[r2SCAN meta-GGA] francium rubidium fluoride Fr5RbF6 (space group C2/m, No. 12): cell volume V (24 atoms) = 674.9 Å³, volume per atom = 28.12 Å³
[DFT (PBE)] CuAu-I ordered As2GaIn: cell volume V = 106.5 Å³, number of formula units Z = 1
[SevenNet-l3i5 (machine-learned potential)] nickel cobalt silicide NiCo2Si6 (space group P-3m1, No. 164): cell volume = 116.3 Å³, number of atoms in the cell = 9
[mBEEF] intermetallic RuPt2AgAl2 (space group P-4m2, No. 115): volume of the conventional unit cell = 103.1 Å³, number of atoms in the cell = 6
[DFT (PBEsol)] hafnium platinum nickel germanide Hf2PtNiGe2 (space group R3m, No. 160): unit cell volume (hexagonal axes) = 318.0 Å³, number of formula units Z = 3
[DFT (PBEsol)] lead tin selenide PbSn4Se5 (space group C2/m, No. 12): volume of the conventional unit cell (20 atoms) = 534.6 Å³
[r²SCAN+rVV10] lithium copper telluride Li12Cu10Te11 (space group C2, No. 5): unit-cell volume = 1239 Å³, number of atoms in the cell = 66
[r2SCAN meta-GGA] lithium manganese antimonide Li3MnSb2 (space group P-4m2, No. 115): cell volume V = 125.3 Å³, number of formula units Z = 1, volume per atom = 20.88 Å³
[r2SCAN meta-GGA] cubic Br6K2Sn: unit cell volume = 1204 Å³, number of formula units Z = 4
[BEEF-vdW] yttrium palladium telluride YPd5Te (space group P4/mmm, No. 123): unit-cell volume (Z = 1) = 134.3 Å³
[DFT (PBE)] indium gallium zinc oxide InGaZnO4 (space group R3m, No. 160): unit cell volume (hexagonal axes, 21 atoms) = 257.7 Å³
[PBE+D3(BJ)] SSeSn (space group C2/m, No. 12): unit-cell volume = 287.7 Å³, number of atoms in the cell = 12
[optB86b-vdW+U] scheelite-type CaMoO4 (space group I4_1/a, No. 88): unit cell volume = 311.8 Å³, number of atoms in the cell = 24, volume per atom = 12.99 Å³
[DFT (PBEsol)] yttrium tantalum selenide YTaSe4 (space group P-4m2, No. 115): unit-cell volume (Z = 1) = 141.8 Å³
[vdW-DF3-opt2] strontium bismuth oxide SrBi2O4 (space group R-3m, No. 166): volume of the conventional unit cell (hexagonal axes) = 407.0 Å³, number of formula units Z = 3
[r²SCAN+rVV10] orthorhombic CaCl2 (space group Pnnm, No. 58): unit cell volume = 164.2 Å³, number of atoms in the cell = 6